Q: What does PET-OMat-S (machine-learned potential) give for ordered Ga₀.₂₅Al₀.₇₅Sb₀.₅As₀.₅ (P-4m2, no. 115)?
A: The G_Hill is 32.75 GPa, the VRH Young's modulus is 82.16 GPa, the elastic stiffness c11 is 105.8 GPa, the elastic stiffness c12 is 21.56 GPa, the elastic stiffness c13 is 40.95 GPa and the elastic stiffness c33 is 83.33 GPa.

Q: What does PET-MAD-S 1.6 (machine-learned potential) give for WMgBa₂Se₆ (Fm-3m, no. 225)?
A: The G_Hill is 25.03 GPa, the VRH Young's modulus is 65.67 GPa, the elastic stiffness c11 is 96.90 GPa, the elastic stiffness c12 is 38.86 GPa, the elastic stiffness c44 is 22.67 GPa and the VRH Poisson's ratio is 0.312.

Task: estimate the GGA-PBE result for PdS (palladium(II) sulfide) (P4₂/mmc, no. 131).
Answer: G_Hill 21.08 GPa, VRH Young's modulus 59.09 GPa, elastic stiffness c11 140.8 GPa, elastic stiffness c12 44.96 GPa, elastic stiffness c13 92.90 GPa and elastic stiffness c33 217.1 GPa

Q: What does GGA-PBEsol give for Al₂InN₃ (P3m1, no. 156) (-1.5% isotropic strain within the (0001) plane)?
A: The G_Hill is 85.34 GPa, the VRH Young's modulus is 222.6 GPa, the elastic stiffness c11 is 329.8 GPa, the elastic stiffness c12 is 125.7 GPa and the elastic stiffness c13 is 97.27 GPa.

Q: What does PET-OMat-S+D3(BJ) (machine-learned potential) give for Al₂GaSbP₂ (P3m1, no. 156)?
A: The G_Hill is 32.53 GPa, the VRH Young's modulus is 84.19 GPa, the elastic stiffness c11 is 112.5 GPa, the elastic stiffness c12 is 41.09 GPa, the elastic stiffness c13 is 42.37 GPa and the elastic stiffness c33 is 139.4 GPa.

Task: estimate the GGA-PBEsol result for NbSiC₂ (P3m1, no. 156).
Answer: G_Hill 66.81 GPa, VRH Young's modulus 180.8 GPa, elastic stiffness c11 347.3 GPa, elastic stiffness c12 104.6 GPa, elastic stiffness c13 139.8 GPa and elastic stiffness c33 388.4 GPa

Task: estimate the PET-OMat-S (machine-learned potential) result for MoTi₅N₆ (C2/m, no. 12).
Answer: G_Hill 141.5 GPa, VRH Young's modulus 361.1 GPa, VRH Poisson's ratio 0.276, v_L (polycrystal) 8.744 km s⁻¹, polycrystalline shear wave velocity 4.861 km s⁻¹ and Debye temperature from elastic constants 756.0 K

In experiments on LiBr (Fm-3m) at ambient pressure, the C44 is 19.3 GPa (295 K). In experiments on LiBr (NaCl structure, Fm-3m) at ambient pressure, the shear modulus is 15.02 GPa (polycrystal, 298 K, Voigt-Reuss-Hill average of single-crystal constants, from single-crystal elastic constants), the Young's modulus is 37.67 GPa (polycrystal, 298 K, Voigt-Reuss-Hill average of single-crystal constants, from single-crystal elastic constants) and the C11 is 39.37 GPa (single crystal, 298 K, adiabatic, ultrasonic). In experiments on LiBr (rock salt, Fm-3m) at ambient pressure, the C12 is 18.8 GPa (single crystal).
Q: What does GGA-PBEsol give for rock-salt lithium bromide (Fm-3m, no. 225) (under 15 GPa)?
A: The G_Hill is 46.30 GPa, the VRH Young's modulus is 117.9 GPa, the elastic stiffness c11 is 177.0 GPa, the elastic stiffness c12 is 41.54 GPa and the elastic stiffness c44 is 35.74 GPa.